Simulation summary

Ni4InSn6 (I-42m) by PBEsol+DMFT → Sommerfeld coefficient γ 12.50 mJ/(mol K²)